Computed values

Q: What does DFT (r2SCAN) give for La$_3$Ni$_3$Ga$_2$ intermetallic (space group Cmcm, #63)?
A: The ρλ along the worst axis is 37.1 ×10⁻¹⁶ Ω m² and the spin polarisation of the current is 14 %.